{"formula": "D011 Al3Ni", "case": "300 K", "xc": "DFT (r2SCAN)", "remark": "metallic, and in good metals electrons carry most of the heat; the lattice part leaves out scattering by electrons, so may be too high", "electronic thermal conductivity from the Wiedemann–Franz law at 300 K [W m⁻¹ K⁻¹]": 53, "lattice thermal conductivity along the a axis [W m⁻¹ K⁻¹]": 5.5, "lattice thermal conductivity along the b axis [W m⁻¹ K⁻¹]": 6.5, "κ_L,c [W m⁻¹ K⁻¹]": 5.3}
{"formula": "magnesium nickel germanide (MgNiGe)", "sg": "Pnma", "xc": "DFT (r2SCAN)", "remark": "metallic, and in good metals electrons carry most of the heat", "electronic thermal conductivity from the Wiedemann–Franz law at 300 K [W m⁻¹ K⁻¹]": 41, "Pugh's ductility index (B/G)": 2.36, "longitudinal sound velocity v_L [km/s]": 5.39, "shear wave velocity [km/s]": 2.81, "average speed of sound [km/s]": 3.14, "θ_D [K]": 379, "κ_L,min [W m⁻¹ K⁻¹]": 1.0}
{"formula": "Pd5CdSe", "sg": "P4/mmm", "xc": "DFT (r2SCAN)", "remark": "metallic, and in good metals electrons carry most of the heat", "electronic thermal conductivity from the Wiedemann–Franz law at 300 K [W m⁻¹ K⁻¹]": 28, "Pugh's ductility index (B/G)": 3.14, "longitudinal sound velocity v_L [km/s]": 4.45, "shear wave velocity [km/s]": 2.10, "average speed of sound [km/s]": 2.37, "θ_D [K]": 277, "κ_L,min [W m⁻¹ K⁻¹]": 0.75}
{"formula": "A15 AuZr3", "xc": "DFT (r2SCAN)", "remark": "metallic, and in good metals electrons carry most of the heat", "electronic thermal conductivity from the Wiedemann–Franz law at 300 K [W m⁻¹ K⁻¹]": 14, "Pugh's ductility index (B/G)": 2.24, "longitudinal sound velocity v_L [km/s]": 4.61, "shear wave velocity [km/s]": 2.44, "average speed of sound [km/s]": 2.72, "θ_D [K]": 295, "κ_L,min [W m⁻¹ K⁻¹]": 0.70}
{"formula": "GaY4PS2", "sg": "P2/m", "xc": "DFT (r2SCAN)", "remark": "metallic, and in good metals electrons carry most of the heat", "electronic thermal conductivity from the Wiedemann–Franz law at 300 K [W m⁻¹ K⁻¹]": 23, "Pugh's ductility index (B/G)": 1.55, "longitudinal sound velocity v_L [km/s]": 5.61, "shear wave velocity [km/s]": 3.30, "average speed of sound [km/s]": 3.66, "θ_D [K]": 384, "κ_L,min [W m⁻¹ K⁻¹]": 0.84}
{"formula": "zirconium aluminum nitride (Zr3AlN)", "sg": "Cmcm", "case": "300 K", "xc": "DFT (r2SCAN)", "remark": "metallic, and in good metals electrons carry most of the heat; the lattice part leaves out scattering by electrons, so may be too high", "electronic thermal conductivity from the Wiedemann–Franz law at 300 K [W m⁻¹ K⁻¹]": 23, "lattice thermal conductivity (k_L) [W m⁻¹ K⁻¹]": 16, "isotope-pure lattice thermal conductivity (LTC) [W m⁻¹ K⁻¹]": 17, "lattice thermal conductivity including grain-boundary scattering (100 nm grains) [W m⁻¹ K⁻¹]": 8.8, "lattice thermal diffusivity (D_lat) [mm²/s]": 7.7, "C_V/V [MJ/(m³ K)]": 2.06, "heat-capacity-weighted anharmonic linewidth-to-frequency ratio in percent": 0.43}
{"formula": "Ti4Mo3Rh intermetallic", "sg": "Pmmm", "xc": "DFT (r2SCAN)", "remark": "metallic, and in good metals electrons carry most of the heat", "electronic thermal conductivity from the Wiedemann–Franz law at 300 K [W m⁻¹ K⁻¹]": 24, "Pugh's ductility index (B/G)": 4.70, "longitudinal sound velocity v_L [km/s]": 5.55, "shear wave velocity [km/s]": 2.26, "average speed of sound [km/s]": 2.56, "θ_D [K]": 306, "κ_L,min [W m⁻¹ K⁻¹]": 0.91}
{"formula": "hafnium titanium carbide (Hf3TiC4)", "sg": "Cmmm", "xc": "DFT (r2SCAN)", "remark": "metallic, and in good metals electrons carry most of the heat", "electronic thermal conductivity from the Wiedemann–Franz law at 300 K [W m⁻¹ K⁻¹]": 48, "Pugh's ductility index (B/G)": 1.29, "longitudinal sound velocity v_L [km/s]": 6.76, "shear wave velocity [km/s]": 4.17, "average speed of sound [km/s]": 4.60, "θ_D [K]": 600, "κ_L,min [W m⁻¹ K⁻¹]": 1.6}